Computed values

La$_{2}$NiSnO$_{6}$ (R$\bar{3}$, rhombohedral) was studied in r²SCAN+U, where its unit cell volume (hexagonal axes, 30 atoms) equals 385.8 Å³.
NaDyPd$_{6}$O$_{8}$ (Pm$\bar{3}$, cubic) was studied in r2SCAN meta-GGA, where its unit cell volume equals 190.4 Å³, its number of atoms in the cell equals 16 and its volume per atom equals 11.90 Å³.